Simulation summary

[r²SCAN+rVV10] Cs2Pu2Cl7 in Cmmm: bandgap calculated with spin–orbit coupling (SOC) = 0.00 eV
[DFT (r2SCAN)] TiTa3Se6 in No. 182: bandgap calculated with spin–orbit coupling (SOC) = 0.00 eV